First-principles data

Calculations on CoPdSn₄ (space group P4/mmm) with DFT-r2SCAN yield a volume of 20.9 Å³/atom.

Calculations on InGaAsBi (space group P-4m2) with DFT-PBEsol yield a volume of 29.8 Å³/atom.

Calculations on CaIrAs (space group I4₁md) with DFT-r2SCAN yield a volume of 21.0 Å³/atom.

With DFT-PBEsol, we obtain for BaIr (space group P6₃/mmc) a volume of 29.1 Å³/atom.